AmTaF7 [P21/m, monoclinic]; DFT-r2SCAN; formation energy per atom: -3.68 eV/atom
NiSeO3 [Pnma, orthorhombic]; r2SCAN+U; band gap pressure coefficient: 15.8 meV/GPa; calculated band-gap deformation potential dE_g/d ln V: -1.80 eV; calculated derivative of the smallest direct gap with respect to ln V: -1.92 eV; logarithmic volume derivative of the magnetic moment: 0.05; K: 114 GPa
C2/c YNbO4(010) on R-3c Ga2O3(01-12); r2SCAN+rVV10 with HSE06 band edges; hole barrier from YNbO4 into Ga2O3: -0.44 eV; electron barrier from Ga2O3 into YNbO4: 0.11 eV
MoAl [P4/nmm, tetragonal]; DFT-PBEsol; N(E) within ~0.2 eV of E_F: 0.491 states/eV per atom; mean Fermi speed: 4.537 10⁵ m/s; polarization-averaged intraband plasma energy: 4.544 eV; unscreened plasma energy in the basal plane: 4.978 eV; ω_p ∥ c: 3.519 eV; ρ_0λ averaged over transport directions: 12.65 10⁻¹⁶ Ω m²
B-Ta2O5 [C2/c], Hf on Ta's site; r2SCAN with HSE06 band edges; E_rel (e⁻ capture at q = 0): 1.20 eV; average phonon energy ⟨ħω⟩ for electron trapping at a defect of charge 0: 52 meV; lower limit of the Huang-Rhys parameter for electron capture at q = 0: 23.0; classical activation energy for non-radiative electron capture by a centre of charge 0: 1.41 eV; emission maximum assuming radiative electron capture by a center of charge 0: 2.61 eV
Y3MgPt12 [P4/mmm, tetragonal]; DFT-r2SCAN; electronic DOS at the Fermi energy: 0.77 per eV per atom
YNbN2 [P63/mmc], electrons; r2SCAN + spin-orbit coupling (remark: The undoped crystal's own electrons and holes change the coefficient by 10 μV/K or more up to 10¹⁹ per cm³ at 300 K, up to 10¹⁹ at 600 K and up to 10²⁰ at 900 K, and the second set's often at heavier doping and lower temperature too. Those values, of which some even have their sign reversed, hang on the gap, and on giving electrons and holes the same relaxation time. r2SCAN usually makes a gap too narrow. HSE06 gives these bands a gap of 0.35 eV); largest ratio of power factor to scattering time at 300 K: 9.5 ×10¹⁰ W/(m K² s); largest ratio of power factor to scattering time at 900 K: 74 ×10¹⁰ W/(m K² s)
RbLiUS3 [Cmcm]; r2SCAN+rVV10; average QTAIM atomic volume of Rb: 27.7 Å³; average QTAIM atomic volume of Li: 3.3 Å³; average QTAIM atomic volume of U: 19.9 Å³; average QTAIM atomic volume of S: 33.6 Å³
Al3CrO6 [R32, rhombohedral]; r2SCAN+U; maximum local moment m_max: 2.40 μ_B; volume magnetization μ_0M: 0.00 T; magnetic energy difference ΔE = E_other − E_FM (lowest-energy other order): -93 meV per magnetic atom
CrAl [Fd-3m], +3% biaxial strain in the (110) plane; DFT-HSE06; calculated minimum direct energy gap: 1.604 eV; maximum atom-resolved spin moment: 3.120 μ_B
MgPd3Au2 [Cmmm]; DFT-r2SCAN; ε″ (interband, 0.5 eV): 56; ε″ (interband, 0.75 eV): 24; ε″ (interband, 1 eV): 21; ε″ (interband, 1.25 eV): 19; ε″ (interband, 1.5 eV): 20; ε″ (interband, 2 eV): 16
C10H9AgF3N3O3S [P-1]; r2SCAN+rVV10; EFG V_zz (Ag): 13.6 ×10²¹ V/m²; quadrupole asymmetry parameter for silver: 0.51; EFG V_zz (S): 2.50 ×10²¹ V/m²; quadrupole asymmetry parameter for sulfur: 0.27; absolute value of eQV_zz/h at the sulfur nucleus: 4.20 MHz; maximum sulfur nuclear quadrupole resonance (NQR) frequency: 2.12 MHz